First-principles data

HSE gives ZrPtGe (#216) (at 6 gigapascals) a calculated Eg (direct) of 2.541 eV.

r²SCAN with HSE06 band edges gives the point defect C_O in Zn4P6ON12 (#217) a (+/0) donor level above the valence band of 0.73 eV, a donor ionization energy (+/0) of 3.90 eV, a (−/2−) double acceptor level above the valence band of 2.86 eV and a (−/2−) double acceptor level below the conduction band of 1.78 eV.

r²SCAN predicts that Sc6Ge2BiTe3 (#12) has a stiffness matrix element C11 of 139 GPa, a stiffness matrix element C12 of 29.4 GPa, a stiffness matrix element C13 of 34.1 GPa, a stiffness matrix element C22 of 127 GPa, a stiffness matrix element C23 of 54.1 GPa and a stiffness matrix element C33 of 120 GPa.

r²SCAN predicts that LaRh3Zn2 (#191) has a reflectivity for light of wavelength 450 nm of 50 %, a reflectivity for light of wavelength 550 nm of 60 %, a reflectivity for light of wavelength 633 nm of 62 % and a reflectivity for light of wavelength 650 nm of 63 %.

r²SCAN predicts that Mg5Au2Ge (#55) has an average Mg Bader charge of 1.55 e, an average Au Bader charge of -2.58 e and an average Ge Bader charge of -2.58 e.

HSE gives the point defect H_O in amorphous O0.6364Zr0.1818Al0.1818 (remark: this method failed its lab check; a learned potential made the glass; the carrier often lies away from the defect) a std. dev. of the +1/0 charge transition level (above VBM, over sites) of 0.09 eV, a std. dev. of the 0/-1 charge transition level (above VBM, over sites) of 0.32 eV and a std. dev. of the +1/-1 charge transition level (above VBM, over sites) of 0.20 eV.

r²SCAN+rVV10 gives CaSb2F12 (P-1) an avg. on-site spring constant k of Ca of 144 N/m, an avg. on-site spring constant k of Sb of 814 N/m and an avg. on-site spring constant k of F of 165 N/m.

r²SCAN predicts that MnGeN2 (#26) has an E_form of -0.39 eV atom⁻¹.